r2SCAN+U, scaled to measurement run on InAlSb2O8 in C2/c, ion: Mn4+ finished: E(²E) of Mn⁴⁺ from r2SCAN+U = 1.79 eV